{"formula": "Cl3 F1 K2 V1", "sg": "Immm, orthorhombic", "xc": "r2SCAN+D3(BJ)-ATM", "remark": "not the ground state; doubtful", "conduction-band effective mass [mₑ]": 0.96}